Calculations on VZrSb in #139 with PET-MAD-S 1.6 (machine-learned potential) yield a cell volume (12 atoms) of 233.9 Å³ and a volume per atom of 19.49 Å³.

Calculations on GaIn2As3 in #156 with r2SCAN+D4 yield a cell volume (Z = 1) of 157.8 Å³.

With N12, we obtain for SnZn3Ba2 in #25 a cell volume (6 atoms) of 176.7 Å³.

Calculations on LaCuZn2Ga in Imm2 with r2SCAN yield a cell volume of 188.7 Å³ and a number of atoms in the cell of 10.

With r2SCAN, we obtain for AlCu2Ni2La in #65 a cell volume (Z = 2) of 185.6 Å³.

Calculations on Ni3Co3Cu2 in #99 with SevenNet-0 (machine-learned potential) yield a cell volume (8 atoms) of 89.02 Å³.

With r2SCAN, we obtain for TaMnGa4Al2 in P-4m2 a cell volume of 245.0 Å³ and a number of atoms in the cell of 16.

Calculations on RhLaP in #109 with r2SCAN yield a cell volume of 247.6 Å³ and a number of formula units Z of 4.

With r2SCAN, we obtain for ZnMg2K3F9 in #164 a cell volume of 192.3 Å³ and a number of formula units Z of 1.

Calculations on NpZnPb2O8 in #65 with r2SCAN yield a cell volume (Z = 2) of 324.7 Å³.

With PET-OMat-S (machine-learned potential), we obtain for Ru2CuTi in #160 a cell volume (hexagonal axes) of 170.0 Å³ and a number of atoms in the cell of 12.

With MACE-MPA-0 (machine-learned potential), we obtain for NaBiSn2O6 in R3 a cell volume (hexagonal axes, 30 atoms) of 402.2 Å³.

With PBE, we obtain for RuS2 in #58 a cell volume of 94.48 Å³ and a number of formula units Z of 2.

Calculations on cubic ZrO2 with r2SCAN yield a cell volume of 132.0 Å³ and a number of atoms in the cell of 12.

With r2SCAN, we obtain for Mn6ScSi6 in #191 a cell volume of 168.9 Å³ and a number of atoms in the cell of 13.

Calculations on MgRa2F6 in #139 with PET-MAD-S 1.6 (machine-learned potential) yield a cell volume of 298.6 Å³, a number of formula units Z of 2 and a volume per atom of 16.59 Å³.